Calculated properties

When CaLaMnNbO6 in #7 is calculated with r²SCAN+U, the electron effective mass at 5° from the normal to the ab plane is 14 mₑ and the conduction-band effective mass along b is 20 mₑ.